According to r2SCAN, CaCeNb2O8 (No. 5) has a volume of the unit cell of 301.7 Å³ and a number of formula units Z of 2.
According to PBEsol, CoPd3 (Pm-3m) has a volume of the unit cell of 54.80 Å³, a number of atoms in the cell of 4 and a volume per atom of 13.70 Å³.
At the PBE level, HfTaSi (Pnma) shows a volume of the unit cell (12 atoms) of 212.8 Å³.
According to r²SCAN+rVV10, C18H10F12I2N2 (No. 2) has a volume of the unit cell (Z = 1) of 510.0 Å³ and a volume per atom of 11.59 Å³.
At the LDA level, PbS (P63/mmc) shows a volume of the unit cell of 103.0 Å³ and a number of formula units Z of 2.
According to rev-vdW-DF2, GeSiC3 (No. 160) has a volume of the unit cell (hexagonal axes, Z = 6) of 317.1 Å³ and a volume per atom of 10.57 Å³.
At the PBEsol level, Si2As2O (No. 36) shows a volume of the unit cell (20 atoms) of 394.2 Å³.
At the PBEsol level, AgHgGa2O4 (No. 187) shows a volume of the unit cell of 100.2 Å³ and a number of formula units Z of 1.